Calculated properties

When the (112̄0) facet of ordered Cd₀.₅Zn₀.₅Te (P3m1) (8.8 Å film) is calculated with HSE06@PBE, the CBM depth below vacuum is 3.35 eV.